Within r2SCAN, monoclinic La6InHf10Se6S20 (space group C2/m, No. 12) is found to have a conventional cell volume (86 atoms) of 2116 Å³ and a volume per atom of 24.61 Å³.
monoclinic GaCl3 (space group C2/m, No. 12) was studied in HSE06, where its unit cell volume equals 588.5 Å³ and its number of atoms in the cell equals 16.
TaMoGe2Si2 (space group C2/m) was studied in r2SCAN, where its volume of the unit cell (12 atoms) equals 177.0 Å³.
Within PET-OMat-S (machine-learned potential), HfZrNb4N6 (space group C2/m) is found to have a unit cell volume of 273.0 Å³, a number of atoms in the cell of 24 and a volume per atom of 11.38 Å³.
Within PBEsol, tetragonal CaZrPb2O6 (space group P4mm, No. 99) is found to have a unit cell volume of 147.9 Å³, a number of atoms in the cell of 10 and a volume per atom of 14.79 Å³.
hexagonal Y3Mg3CuGaAl (space group P-6, No. 174) was studied in r2SCAN, where its unit-cell volume (Z = 1) equals 202.3 Å³ and its volume per atom equals 22.48 Å³.
Within PBEsol, tetragonal HfZrVNi (space group P4mm, No. 99) is found to have a unit cell volume of 65.57 Å³ and a number of formula units Z of 1.
Within r2SCAN+rVV10, ZnGaPO (space group P3) is found to have a cell volume (Z = 12) of 749.8 Å³.
tetragonal Ta3Mg (space group P4/mmm, No. 123) was studied in HISS, where its unit cell volume (4 atoms) equals 74.46 Å³.
Within r2SCAN+rVV10, triclinic C11H11F3N2O3S (space group P-1, No. 2) is found to have a cell volume V of 623.1 Å³, a number of formula units Z of 2 and a volume per atom of 10.05 Å³.
LuNi (space group Pnma) was studied in vdW-DF-cx, where its unit cell volume (Z = 4) equals 144.2 Å³.
orthorhombic Mg3CdO4 (space group Pmmm, No. 47) was studied in r2SCAN, where its unit-cell volume equals 83.21 Å³, its number of formula units Z equals 1 and its volume per atom equals 10.40 Å³.
Within HSE06, hexagonal Ru3Zn (space group P-6m2, No. 187) is found to have a unit-cell volume (Z = 1) of 53.69 Å³.
Within r2SCAN+rVV10, tetragonal SrCdBiF (space group P4/nmm, No. 129) is found to have a unit-cell volume (8 atoms) of 193.0 Å³.
Within r2SCAN, Sm2PdGa12 (space group P4/nbm) is found to have a volume of the unit cell of 563.1 Å³ and a number of formula units Z of 2.
rhombohedral NaLiTaNbO6 (space group R3, No. 146) was studied in MACE-MPA-0 (machine-learned potential), where its cell volume (hexagonal axes) equals 355.3 Å³, its number of atoms in the cell equals 30 and its volume per atom equals 11.84 Å³.